Mg$_{7}$Al (P-6m2) | r2SCAN meta-GGA | unit cell volume 172.6 Å³ | number of formula units Z 1 | volume per atom 21.58 Å³
CdZnSeTe (R3m) | GGA-PBE | unit cell volume (hexagonal axes) 356.7 Å³ | number of atoms in the cell 12
SrEu$_{3}$Mg$_{4}$Bi$_{8}$ (Amm2) | r2SCAN meta-GGA | conventional cell volume (Z = 2) 996.7 Å³
BaSrPbRuO$_{6}$ (F-43m) | DFT-LDA (remark: not the ground state) | cell volume V 554.2 Å³ | number of formula units Z 4 | volume per atom 13.86 Å³